| Crystal | Symmetry | Case | Functional | Remark | Result |
|---|---|---|---|---|---|
| Ag3SbSe2S2 | C2 | - | r2SCAN+rVV10 | - | heat capacity Cv at 50 K 90.4 J/(mol K); heat capacity Cv at 100 K 141.6 J/(mol K); heat capacity Cv at 200 K 179.2 J/(mol K); heat capacity Cv at 298 K 189.6 J/(mol K); heat capacity Cv at 600 K 196.8 J/(mol K); heat capacity Cv at 1000 K 198.4 J/(mol K) |
| Sr3MnAs3 | Pnma | - | r2SCAN+rVV10 | - | heat capacity Cv at 50 K 71.4 J/(mol K); heat capacity Cv at 100 K 131.6 J/(mol K); heat capacity Cv at 200 K 161.7 J/(mol K); heat capacity Cv at 298 K 168.7 J/(mol K); heat capacity Cv at 600 K 172.9 J/(mol K); heat capacity Cv at 1000 K 174.3 J/(mol K) |
| LaCu2Si2 | I4/mmm | - | r²SCAN | - | heat capacity Cv at 50 K 30.5 J/(mol K); heat capacity Cv at 100 K 70.5 J/(mol K); heat capacity Cv at 200 K 104.0 J/(mol K); heat capacity Cv at 298 K 114.5 J/(mol K); heat capacity Cv at 600 K 122.0 J/(mol K); heat capacity Cv at 1000 K 123.5 J/(mol K) |
| La3Mg | I4/mmm | - | r²SCAN | - | formation energy relative to the convex hull 34 meV/atom; cohesive energy Ec 3.42 eV atom⁻¹; electronic DOS g(EF) 1.18 per eV per atom; bare Sommerfeld coefficient 11.12 mJ/(mol K²); ρ_calc 5.47 g/cm^3 |
| Co2HfSiGe | I4mm | superlattice period 1 + 1 | PBEsol+DMFT | - | γel 8.475 mJ/(mol K²) |
| CaAl2S4 | Pnma | - | r²SCAN | - | entropy of lattice vibrations at 50 K 10.5 J/(mol K); entropy of lattice vibrations at 100 K 43.4 J/(mol K); entropy of lattice vibrations at 200 K 115.5 J/(mol K); entropy of lattice vibrations at 298 K 172.2 J/(mol K); entropy of lattice vibrations at 600 K 284.9 J/(mol K); entropy of lattice vibrations at 1000 K 372.4 J/(mol K) |
| amorphous germanium-silicon-selenium-sulfur (14 at.% Ge, 20 at.% Si, 50 at.% Se and 16 at.% S) | - | - | r2SCAN+rVV10 | a learned potential made the glass | vibrational entropy at 300 K 4.14 k_B per atom; zero-point energy 39.0 meV/atom |
| Sr6YCr(BO3)6 | R-3 | - | r2SCAN+U | - | entropy of lattice vibrations at 50 K 38 J/(mol K); entropy of lattice vibrations at 100 K 154 J/(mol K); entropy of lattice vibrations at 200 K 390 J/(mol K); entropy of lattice vibrations at 298 K 586 J/(mol K); entropy of lattice vibrations at 600 K 1018 J/(mol K); entropy of lattice vibrations at 1000 K 1389 J/(mol K) |
| SrCa2Cu9 | R-3m | - | r²SCAN | - | formation energy relative to the convex hull 41 meV/atom; cohesive energy Ec 3.48 eV atom⁻¹; electronic DOS g(EF) 0.41 per eV per atom; bare Sommerfeld coefficient 11.6 mJ/(mol K²); ρ_calc 6.27 g/cm^3 |
| FeNiRhIr | Pmm2 | - | r²SCAN | - | formation energy relative to the convex hull 54 meV/atom; cohesive energy Ec 5.55 eV atom⁻¹; electronic DOS g(EF) 0.67 per eV per atom; bare Sommerfeld coefficient 6.36 mJ/(mol K²); ρ_calc 13.32 g/cm^3; formation energy per atom including spin-orbit coupling -0.080 eV atom⁻¹ |
| Rh3Sb | P6_3/mmc | - | PBEsol+DMFT | - | γel 8.560 mJ/(mol K²) |
| YCuGa | P-6m2 | - | r²SCAN | - | formation energy relative to the convex hull 12 meV/atom; cohesive energy Ec 4.19 eV atom⁻¹; electronic DOS g(EF) 0.50 per eV per atom; bare Sommerfeld coefficient 3.54 mJ/(mol K²); ρ_calc 6.42 g/cm^3 |
| Fe5Al6 | Immm | - | PBEsol+DMFT | - | γel 92.17 mJ/(mol K²) |
| Co2Pt4Ni3 | C2/m | - | PBEsol+DMFT | - | γel 162.09 mJ/(mol K²) |
| Ti5WGa4 | P4/mmm | - | r²SCAN | - | formation energy relative to the convex hull 74 meV/atom; cohesive energy Ec 4.67 eV atom⁻¹; electronic DOS g(EF) 0.38 per eV per atom; bare Sommerfeld coefficient 9.0 mJ/(mol K²); ρ_calc 7.42 g/cm^3; formation energy per atom including spin-orbit coupling -0.390 eV atom⁻¹ |
| Ba2CoAl | R3m | - | PBEsol+DMFT | - | γel 7.864 mJ/(mol K²) |